compound & space group & case & functional & remark & result \\
\hline
Ca1 F6 Mg2 & C2/m & electrons in the conduction band & r2SCAN + spin-orbit coupling & - & Seebeck coefficient at 300 K (doping 1e+18 per cm³) -425 μV/K; Seebeck coefficient at 300 K (doping 1e+19 per cm³) -233 μV/K; Seebeck coefficient at 300 K (doping 1e+20 per cm³) -80 μV/K \\
smithsonite (zinc carbonate) & - & hole-type charge carriers & HSE06 + spin-orbit coupling & - & Seebeck coefficient at 300 K (doping 1e+18 per cm³) 724 μV/K; Seebeck coefficient at 300 K (doping 1e+19 per cm³) 526 μV/K; Seebeck coefficient at 300 K (doping 1e+20 per cm³) 330 μV/K; Seebeck coefficient at 300 K (doping 1e+21 per cm³) 152 μV/K \\
Cu2SiSe3 & Cc & electrons & r2SCAN + spin-orbit coupling & The undoped crystal's own electrons and holes change the coefficient by 10 μV/K or more up to 10¹⁸ per cm³ at 900 K, and the second set's often at heavier doping and lower temperature too. Those values hang on the gap, and on giving electrons and holes the same relaxation time. r2SCAN usually makes a gap too narrow. HSE06 gives these bands a gap of 1.37 eV & Seebeck coefficient at 300 K (doping 1e+18 per cm³) -239 μV/K; Seebeck coefficient at 300 K (doping 1e+19 per cm³) -89 μV/K; Seebeck coefficient at 300 K (doping 1e+20 per cm³) -48 μV/K \\
F1 Ge1 O4 P1 & Pnma & hole-type charge carriers & r2SCAN + spin-orbit coupling & - & Seebeck coefficient at 300 K (doping 1e+18 per cm³) 742 μV/K; Seebeck coefficient at 300 K (doping 1e+19 per cm³) 544 μV/K; Seebeck coefficient at 300 K (doping 1e+20 per cm³) 347 μV/K; Seebeck coefficient at 300 K (doping 1e+21 per cm³) 158 μV/K \\
melilite-type Ba$_2$ZnGe$_2$O$_7$ & - & electrons in the conduction band & r2SCAN + spin-orbit coupling & - & Seebeck coefficient at 300 K (doping 1e+18 per cm³) -374 μV/K; Seebeck coefficient at 300 K (doping 1e+19 per cm³) -186 μV/K; Seebeck coefficient at 300 K (doping 1e+20 per cm³) -55 μV/K \\
Ba3 Bi2 O6 & P$\bar{1}$ & hole-type charge carriers & r2SCAN + spin-orbit coupling & The holes are so heavy that they may hop rather than move in bands, which the calculation assumes & Seebeck coefficient at 300 K (doping 1e+18 per cm³) 658 μV/K; Seebeck coefficient at 300 K (doping 1e+19 per cm³) 460 μV/K; Seebeck coefficient at 300 K (doping 1e+20 per cm³) 262 μV/K; Seebeck coefficient at 300 K (doping 1e+21 per cm³) 64 μV/K \\
ordered CaTe$_{0.8}$Se$_{0.2}$ & Immm & hole-type charge carriers & HSE06 + spin-orbit coupling & - & Seebeck coefficient at 300 K (doping 1e+18 per cm³) 387 μV/K; Seebeck coefficient at 300 K (doping 1e+19 per cm³) 206 μV/K; Seebeck coefficient at 300 K (doping 1e+20 per cm³) 92 μV/K; Seebeck coefficient at 300 K (doping 1e+21 per cm³) 21 μV/K \\
Al5 W1 & P6$_3$22 & hole-type charge carriers & r2SCAN + spin-orbit coupling & The undoped crystal's own electrons and holes change the coefficient by 10 μV/K or more up to 10²¹ per cm³ at 300 K, up to 10²¹ at 600 K and up to 10²¹ at 900 K, and the second set's often at heavier doping and lower temperature too. Those values, of which some even have their sign reversed, hang on the overlap, and on giving electrons and holes the same relaxation time. HSE06 gives these bands no gap & Seebeck coefficient at 300 K (doping 1e+18 per cm³) -1 μV/K; Seebeck coefficient at 300 K (doping 1e+19 per cm³) -1 μV/K; Seebeck coefficient at 300 K (doping 1e+20 per cm³) -1 μV/K \\
Ni1 Pd1 Si1 & P$\bar{6}$2m & electrons in the conduction band & r2SCAN + spin-orbit coupling & The undoped crystal's own electrons and holes change the coefficient by 10 μV/K or more up to 10²¹ per cm³ at 300 K, up to 10²¹ at 600 K and up to 10²¹ at 900 K, and the second set's often at heavier doping and lower temperature too. Those values, of which some even have their sign reversed, hang on the overlap, and on giving electrons and holes the same relaxation time & Seebeck coefficient at 300 K (doping 1e+18 per cm³) 10 μV/K; Seebeck coefficient at 300 K (doping 1e+19 per cm³) 10 μV/K; Seebeck coefficient at 300 K (doping 1e+20 per cm³) 10 μV/K; Seebeck coefficient at 300 K (doping 1e+21 per cm³) 11 μV/K \\
orthorhombic sodium tantalate & Pnma & hole-type charge carriers & r2SCAN + spin-orbit coupling & - & Seebeck coefficient at 300 K (doping 1e+18 per cm³) 815 μV/K; Seebeck coefficient at 300 K (doping 1e+19 per cm³) 617 μV/K; Seebeck coefficient at 300 K (doping 1e+20 per cm³) 420 μV/K; Seebeck coefficient at 300 K (doping 1e+21 per cm³) 227 μV/K \\
Ba5 Cd2 O2 Sb4 & C2/m & hole-type charge carriers & r2SCAN + spin-orbit coupling & The undoped crystal's own electrons and holes change the coefficient by 10 μV/K or more up to 10¹⁸ per cm³ at 300 K, up to 10²⁰ at 600 K and up to 10²⁰ at 900 K, and the second set's often at heavier doping and lower temperature too. Those values, of which some even have their sign reversed, hang on the gap, and on giving electrons and holes the same relaxation time. r2SCAN usually makes a gap too narrow. HSE06 gives these bands a gap of 0.37 eV & Seebeck coefficient at 300 K (doping 1e+18 per cm³) 165 μV/K; Seebeck coefficient at 300 K (doping 1e+19 per cm³) 223 μV/K; Seebeck coefficient at 300 K (doping 1e+20 per cm³) 82 μV/K; Seebeck coefficient at 300 K (doping 1e+21 per cm³) 23 μV/K \\
Ag1 Cu2 S4 Sb1 & I$\bar{4}$2m & hole-type charge carriers & r2SCAN + spin-orbit coupling & The undoped crystal's own electrons and holes change the coefficient by 10 μV/K or more up to 10¹⁹ per cm³ at 300 K, up to 10²⁰ at 600 K and up to 10²⁰ at 900 K, and the second set's often at heavier doping and lower temperature too. Those values, of which some even have their sign reversed, hang on the gap, and on giving electrons and holes the same relaxation time. r2SCAN usually makes a gap too narrow. HSE06 gives these bands a gap of 0.72 eV & Seebeck coefficient at 300 K (doping 1e+18 per cm³) -19 μV/K; Seebeck coefficient at 300 K (doping 1e+19 per cm³) 198 μV/K; Seebeck coefficient at 300 K (doping 1e+20 per cm³) 162 μV/K; Seebeck coefficient at 300 K (doping 1e+21 per cm³) 66 μV/K \\
Bi2 Cu1 S5 Sc1 & Cmc2$_1$ & electrons in the conduction band & r2SCAN + spin-orbit coupling & The undoped crystal's own electrons and holes change the coefficient by 10 μV/K or more up to 10¹⁹ per cm³ at 900 K, and the second set's often at heavier doping and lower temperature too. Those values hang on the gap, and on giving electrons and holes the same relaxation time. r2SCAN usually makes a gap too narrow & Seebeck coefficient at 300 K (doping 1e+18 per cm³) -476 μV/K; Seebeck coefficient at 300 K (doping 1e+19 per cm³) -286 μV/K; Seebeck coefficient at 300 K (doping 1e+20 per cm³) -149 μV/K; Seebeck coefficient at 300 K (doping 1e+21 per cm³) -45 μV/K \\
sodium hexachlororhodate(III) & No. 163 & p-type conduction & HSE06 + spin-orbit coupling & The holes are so heavy that they may hop rather than move in bands, which the calculation assumes & Seebeck coefficient at 300 K (doping 1e+18 per cm³) 773 μV/K; Seebeck coefficient at 300 K (doping 1e+19 per cm³) 575 μV/K; Seebeck coefficient at 300 K (doping 1e+20 per cm³) 376 μV/K; Seebeck coefficient at 300 K (doping 1e+21 per cm³) 174 μV/K \\
LaAlWO6 & P312 & electrons & r2SCAN + spin-orbit coupling & - & Seebeck coefficient at 300 K (doping 1e+18 per cm³) -541 μV/K; Seebeck coefficient at 300 K (doping 1e+19 per cm³) -344 μV/K; Seebeck coefficient at 300 K (doping 1e+20 per cm³) -162 μV/K; Seebeck coefficient at 300 K (doping 1e+21 per cm³) -48 μV/K \\
LiSrAl3N4 & P-1 & holes & HSE06 + spin-orbit coupling & - & Seebeck coefficient at 300 K (doping 1e+18 per cm³) 569 μV/K; Seebeck coefficient at 300 K (doping 1e+19 per cm³) 372 μV/K; Seebeck coefficient at 300 K (doping 1e+20 per cm³) 184 μV/K; Seebeck coefficient at 300 K (doping 1e+21 per cm³) 40 μV/K \\
Cd1 F6 Pd1 & R$\bar{3}$ & electrons in the conduction band & r2SCAN + spin-orbit coupling & - & Seebeck coefficient at 300 K (doping 1e+18 per cm³) -764 μV/K; Seebeck coefficient at 300 K (doping 1e+19 per cm³) -565 μV/K; Seebeck coefficient at 300 K (doping 1e+20 per cm³) -367 μV/K; Seebeck coefficient at 300 K (doping 1e+21 per cm³) -175 μV/K \\
palladium tetrafluoride (PdF$_4$) & Fdd2 & hole-type charge carriers & HSE06 + spin-orbit coupling & The holes are so heavy that they may hop rather than move in bands, which the calculation assumes & Seebeck coefficient at 300 K (doping 1e+18 per cm³) 777 μV/K; Seebeck coefficient at 300 K (doping 1e+19 per cm³) 579 μV/K; Seebeck coefficient at 300 K (doping 1e+20 per cm³) 382 μV/K; Seebeck coefficient at 300 K (doping 1e+21 per cm³) 195 μV/K \\
Ag2 Al2 Se3 Te1 & C2 & electrons in the conduction band & HSE06 + spin-orbit coupling & - & Seebeck coefficient at 300 K (doping 1e+18 per cm³) -265 μV/K; Seebeck coefficient at 300 K (doping 1e+19 per cm³) -101 μV/K; Seebeck coefficient at 300 K (doping 1e+20 per cm³) -26 μV/K \\
Sr2LaTaN4 & Pmn21 & holes & r2SCAN + spin-orbit coupling & - & Seebeck coefficient at 300 K (doping 1e+18 per cm³) 641 μV/K; Seebeck coefficient at 300 K (doping 1e+19 per cm³) 443 μV/K; Seebeck coefficient at 300 K (doping 1e+20 per cm³) 245 μV/K; Seebeck coefficient at 300 K (doping 1e+21 per cm³) 67 μV/K \\
samarium oxybromide (SmOBr) & P4/nmm & hole-type charge carriers & HSE06 & - & Seebeck coefficient at 300 K (doping 1e+18 per cm³) 668 μV/K; Seebeck coefficient at 300 K (doping 1e+19 per cm³) 471 μV/K; Seebeck coefficient at 300 K (doping 1e+20 per cm³) 280 μV/K; Seebeck coefficient at 300 K (doping 1e+21 per cm³) 111 μV/K \\
thorium nitride fluoride (ThNF) & R$\bar{3}$m & electrons in the conduction band & r2SCAN + spin-orbit coupling & - & Seebeck coefficient at 300 K (doping 1e+18 per cm³) -649 μV/K; Seebeck coefficient at 300 K (doping 1e+19 per cm³) -450 μV/K; Seebeck coefficient at 300 K (doping 1e+20 per cm³) -252 μV/K; Seebeck coefficient at 300 K (doping 1e+21 per cm³) -71 μV/K \\
Ba1 Mg5 Si3 & Cmcm & electrons in the conduction band & r2SCAN + spin-orbit coupling & The undoped crystal's own electrons and holes change the coefficient by 10 μV/K or more up to 10¹⁹ per cm³ at 300 K, up to 10²⁰ at 600 K and up to 10²⁰ at 900 K, and the second set's often at heavier doping and lower temperature too. Those values, of which some even have their sign reversed, hang on the overlap, and on giving electrons and holes the same relaxation time. r2SCAN can close a real gap. HSE06 gives these bands a gap of 0.07 eV & Seebeck coefficient at 300 K (doping 1e+18 per cm³) 4 μV/K; Seebeck coefficient at 300 K (doping 1e+19 per cm³) -32 μV/K; Seebeck coefficient at 300 K (doping 1e+20 per cm³) -104 μV/K; Seebeck coefficient at 300 K (doping 1e+21 per cm³) -25 μV/K \\
Au2 Cs2 S4 Sn1 & Fddd & hole-type charge carriers & HSE06 + spin-orbit coupling & - & Seebeck coefficient at 300 K (doping 1e+18 per cm³) 648 μV/K; Seebeck coefficient at 300 K (doping 1e+19 per cm³) 450 μV/K; Seebeck coefficient at 300 K (doping 1e+20 per cm³) 259 μV/K; Seebeck coefficient at 300 K (doping 1e+21 per cm³) 100 μV/K \\